DFT results

When CClF₃ (space group Cmc2₁) (under an applied pressure of 8 GPa) is calculated with HSE06+BSE, the Eb (lowest direct exciton) is 3.298 eV, the lowest bright exciton energy is 7.325 eV and the BSE refractive index at 589 nm is 1.638.